We ran PBEsol+DMFT on SrTiPt2Al (I-4m2) and found that its Sommerfeld parameter γ is 15.495 mJ/(mol K²).
We ran PBEsol+DMFT on RhNi₃Cu₄ (I4/mmm) and found that its Sommerfeld parameter γ is 73.200 mJ/(mol K²).
When Hf₂NbN₂ (R3̄m) is calculated with PBEsol+DMFT, the Sommerfeld parameter γ is 4.715 mJ/(mol K²).
We ran PBEsol+DMFT on Mg2RuGa3 (R-3m) and found that its Sommerfeld parameter γ is 4.866 mJ/(mol K²).
When VSb (P6/mmm) is calculated with PBEsol+DMFT, the Sommerfeld parameter γ is 7.306 mJ/(mol K²).
We ran PBEsol+DMFT on TiW (Fd3̄m) and found that its Sommerfeld parameter γ is 8.662 mJ/(mol K²).
When Sr2Cu2O5 (Pbam) (-1% uniaxial strain along [001]) is calculated with PBEsol+DMFT, the Sommerfeld parameter γ is 2.646 mJ/(mol K²).
We ran PBEsol+DMFT on Ti2FeCo2 (Immm) (+2% uniaxial strain along [001], other dimensions held) and found that its Sommerfeld parameter γ is 38.975 mJ/(mol K²).